Crystal  Symmetry  Theory  Result
Si3Ge7  I-4m2  r2SCAN  unit cell volume 438.6 Å³; number of atoms in the cell 20
Lu₄RuTe₂ (lutetium ruthenium telluride)  I4/mcm  r2SCAN+rVV10  volume of the conventional unit cell (28 atoms) 759.9 Å³; volume per atom 27.14 Å³
YF₃ (yttrium fluoride)  Pm3̄m  r2SCAN  unit cell volume (Z = 1) 82.48 Å³
Tl₂HgO₂ (thallium mercury oxide)  Pbam  rev-vdW-DF2  unit-cell volume (10 atoms) 271.4 Å³
YTaN2  P63/mmc  PBEsol  volume of the unit cell (Z = 2) 94.59 Å³
ZnTcF₆ (zinc technetium fluoride)  R3̄  r2SCAN  unit cell volume (hexagonal axes) 308.2 Å³; number of atoms in the cell 24; volume per atom 12.84 Å³
Pb₂AlTaO₆ (lead aluminum tantalum oxide)  P4/mmm  r2SCAN  unit cell volume (10 atoms) 122.5 Å³
Ga2SnS4  P3m1  r2SCAN+rVV10  unit cell volume 156.0 Å³; number of atoms in the cell 7; volume per atom 22.29 Å³
Ag₂AlGaTe₄ (silver aluminum gallium telluride)  I4̄  PET-OMAD-S+D3(BJ) (machine-learned potential)  cell volume 462.4 Å³; number of formula units Z 2
La4Se3SCl4  Pm  HSE06  unit cell volume (12 atoms) 298.3 Å³
EuIrGe₃ (europium iridium germanide)  I4mm  optB86b-vdW  conventional cell volume 196.8 Å³; number of atoms in the cell 10; volume per atom 19.68 Å³
MnI₂ (manganese iodide)  P3̄m1  HSE06+D3  unit cell volume (Z = 1) 95.55 Å³